Computed values

formula, symmetry, case, theory, remark, result
B2Ba2MgO6, R-3m, B vacancy defect, HSE06 hybrid DFT, further charges may be stable, trap level E_t − E_v (+/2+) 0.35 eV; trap depth E_c − E_t (+/2+) 6.25 eV
Sm6TcO12, R-3, -, r2SCAN meta-GGA, 4f levels left out, theoretical energy band gap 0.36 eV
EuGa6Ni, P4/mmm, -, LDA (VWN), -, net magnetization 0.85 μB per atom
C3S6Ta6Ti, C2/m, -, r2SCAN meta-GGA, -, EFG V_zz (Ti) 1.43 ×10²¹ V/m²; EFG asymmetry parameter η at the Ti site 0.13; absolute value of eQV_zz/h at the titanium nucleus 8.54 MHz; highest ν_NQR(Ti) 1.83 MHz
LaSi3Ta, P63/mmc, -, r2SCAN meta-GGA, -, silicon 3p occupation number per atom 2.8; occupied Si 3p band center relative to the Fermi level -3.35 eV
H2INa, Pmmn, -, r²SCAN+rVV10, -, average electron effective mass 0.39 m_0
BaRu2In9, P6/mmm, -, r2SCAN meta-GGA, -, plasma frequency ω_p 3.19 eV; root mean square (RMS) electron velocity on the Fermi surface 5.34 ×10⁵ m/s; resistivity–mean free path product (ρλ) 28.3 ×10⁻¹⁶ Ω m²; lowest plasma frequency ω_p 2.91 eV; largest principal plasma frequency 3.68 eV; best-axis ρλ 20.7 ×10⁻¹⁶ Ω m²
TiO2(100) [P42/mnm] on ZnSe(100), -, -, r²SCAN+rVV10 with HSE06 band edges, -, valence band offset of TiO2 with respect to ZnSe -2.77 eV; conduction band offset of TiO2 with respect to ZnSe -1.74 eV